Calculated properties

formula; symmetry; case; method; remark; result; lab value
RbIrTeO6; P312; -; HSE; -; "magnitude of the largest Ir magnetic moment within atomic spheres 0.89 μB; magnitude of the largest O magnetic moment within atomic spheres 0.11 μB"; -
RuAs2(010) (Pnnm) with a CaMg2N2(0001) (P-3m1) overlayer; -; -; r2SCAN+rVV10; -; "interface separation energy 0.80 J/m^2; shortest distance across the interface 2.68 Å; interface dipole potential -1.60 eV"; -
rock-salt indium phosphide; Fm-3m; chlorine dopant on a phosphorus site, 1/16 substitution; GGA-PBEsol; -; DOS near EF (about ±0.4 eV) 0.434 states/eV per atom; -
La2YMg2; R-3m; spin-orbit: if heavy; linear response in r2SCAN; -; electron-phonon coupling constant 0.51; -
BaAu5Si2; Immm; -; r²SCAN; -; theoretical Eg 0.00 eV; -
four-layer hexagonal barium ruthenate; -; at a temperature of 300 K; r²SCAN; -; "κ_lat 3.3 W m-1 K-1; κ_lat without phonon-isotope scattering 3.4 W m-1 K-1; phonon thermal conductivity κph in grains of size 100 nm 2.6 W m-1 K-1; lattice component of thermal diffusivity 1.3 mm²/s; heat capacity at constant volume (Cv) 2.51 MJ/(m³ K); anharmonic phonon linewidth as a percentage of phonon frequency (weighted by heat capacity) 1.9"; -
NiAsF; P2_1; -; r²SCAN; -; "nickel electric field gradient (Vzz) 3.84 ×10²¹ V/m²; Ni-site field-gradient asymmetry parameter 0.85; unsigned quadrupole coupling constant (QCC) of Ni 15.1 MHz; highest Ni NQR frequency 8.39 MHz; arsenic electric field gradient (Vzz) -18.3 ×10²¹ V/m²; As-site field-gradient asymmetry parameter 0.94"; -
gallium oxide (Ga2O3); Cmc2_1; -; r²SCAN; -; r2SCAN-calculated gap in the absence of spin-orbit effects 3.18 eV; Ga2O3 (monoclinic, C2/m): band gap = 4.9 eV
SrSnF6; R-3; -; r²SCAN; -; "formation energy relative to the convex hull 14 meV per atom; cohesive energy per atom 4.61 eV per atom; density ρ 5.05 g/cm³; formation enthalpy with spin-orbit coupling -3.318 eV per atom"; -
junction between SrSnO3 and BaTiO3, coherently strained to (001)-oriented La0.5Bi0.5ScO3; -; -; a dielectric-dependent hybrid with spin–orbit coupling; this method failed a lab check: barrier for electrons; conduction-band offset (BaTiO3 minus SrSnO3) -0.211 eV; -
NaLiTlCl3; P2_1/m; -; r2SCAN+rVV10; -; enthalpy of formation -1.78 eV per atom; -
Eu3WO6(BO3); P63; -; r²SCAN; -; "logarithmic volume derivative of the magnetic moment 0.01; K 89.0 GPa"; -
Mn4Fe3Al; Fmmm; (001) surface; r²SCAN; -; surface energy σ 2.04 J/m^2; -
tungsten digermanide (WGe2); Pnma; -; r²SCAN; -; "density ρ 11.57 g/cm³; decomposition energy (negative if stable) 71 meV per atom; cohesive energy per atom 5.17 eV per atom; DOS at EF 0.11 per eV per atom"; WGe2 (MoSi2 type, I4/mmm): density = 12.1 g/cm³ (X-ray density, Ge-rich limit of homogeneity range, X-ray powder diffraction)
RbInTe2; I4/mcm; -; HSE; -; "theoretical direct band gap 2.17 eV; theoretical energy gap including spin-orbit interaction 1.58 eV"; -
Sc2MgAu4Ga; R-3m; -; r²SCAN; -; "mean Sc Bader volume 10.5 Å³; mean Mg Bader volume 5.7 Å³; mean Au Bader volume 25.5 Å³; mean Ga Bader volume 15.7 Å³"; -
Ti5Ru4Al (110) surface; P4/mmm; slab thickness = 8.7 Å; MGGAC; -; electron work function 4.75 eV; -
Cr2Ni5Ir2; P-1; -; r²SCAN; -; net spin moment 0.00 Bohr magnetons per atom; -
Pd14ZnAs; Amm2; -; r²SCAN; -; "unsigned quadrupole coupling constant (QCC) of As 42.2 MHz; highest As NQR frequency 21.1 MHz"; -
amorphous Hf0.56Nb0.44O2.22; -; -; r2SCAN+rVV10; a learned potential made the glass; density ρ 6.87 g/cm³; -
Ba3Zn2; P-3m1; -; AM05; -; volume per atom 38.8 Å³ per atom; -
Ir4Sb3AsTe4; Cm; -; GGA-PBEsol; -; "DOS near EF (about ±0.4 eV) 0.090 states/eV per atom; arithmetic mean of the Voigt and Reuss shear moduli 73.47 GPa; aggregate Young's modulus Y (VRH) 186.4 GPa; Γ-point frequency of the computational cell's topmost phonon branch 238.9 1/cm; mixing enthalpy with respect to Pmn21 IrAsTe and Pmn21 IrSbTe 14.36 meV per atom; VRH Poisson's ratio 0.268"; -
zinc-blende ZnSe; -; p-type carriers; PBEsol on HSE06 bands with spin–orbit coupling; -; phonon cutoff energy 31 meV; -
La3FeWO6S3; P6_3/m; -; r²SCAN; -; "magnetic transition temperature (MFA) 580 K; paramagnetic Curie temperature θp -438 K; magnon bandwidth 71 meV; maximum spin-wave velocity 29 km s⁻¹"; -
TaTiNbMo3; P2/c; 2 + 2 superlattice; GGA-PBEsol; -; enthalpy of formation -0.09 eV per atom; -
CsAuSeS2; C2/c; -; r2SCAN+rVV10; -; "Cs 5p orbital occupancy per atom 6.0; cesium 5p band centre (filled states only, valence band top at zero) -8.00 eV; Au 5d orbital occupancy per atom 9.6; gold 5d band centre (filled states only, valence band top at zero) -3.13 eV; Se 4p orbital occupancy per atom 4.1; selenium 4p band centre (filled states only, valence band top at zero) -3.10 eV"; -
lead zirconate (PbZrO3); R-3; conduction-band electrons; r2SCAN with spin–orbit coupling; -; "Seebeck coefficient α for a doping density of 1e+18/cm³ at 300 K -692 μV K⁻¹; Seebeck coefficient α for a doping density of 1e+19/cm³ at 300 K -494 μV K⁻¹; Seebeck coefficient α for a doping density of 1e+20/cm³ at 300 K -297 μV K⁻¹; Seebeck coefficient α for a doping density of 1e+21/cm³ at 300 K -111 μV K⁻¹"; -
YCoF5; C2/c; -; PBEsol+DMFT; -; "largest long-lived d-shell local moment in the paramagnetic state 2.927 μB; max. instantaneous d moment 2.940 μB"; -
ZrTiTa4Mo6; C2/m; pressure: 7.5 GPa; PET-OMat-S (machine-learned potential); without LO-TO splitting; highest Γ-point phonon frequency 260 1/cm; -
K2TlBSe3; P2_1/m; -; r2SCAN+rVV10; -; "formation energy relative to the convex hull 13 meV per atom; cohesive energy per atom 3.50 eV per atom; density ρ 4.37 g/cm³; formation enthalpy with spin-orbit coupling -0.824 eV per atom"; -
Rb2Ce2USe6; C2/m; -; r2SCAN+rVV10; -; "formation energy relative to the convex hull 25 meV per atom; cohesive energy per atom 4.83 eV per atom; density ρ 5.02 g/cm³; formation enthalpy with spin-orbit coupling -1.866 eV per atom"; -
parkerite-type Rh3Bi2Se2; -; phosphorus dopant on a selenium site, 1/8 substitution; r²SCAN; -; "a 11.46 Å; lattice parameter b 8.383 Å; unit-cell edge length c 8.329 Å; avg. dopant–NN distance (3 neighbors) 2.285 Å; change in cell volume per atom -1.240 %"; -